* AlIn3N4 (P-43m): DFT (PBEsol) mass density 6.298 g/cm³, mean nearest-neighbour distance 2.008 Å, a 4.831 Å, average distance from the In site to its 4 nearest neighbors 2.155 Å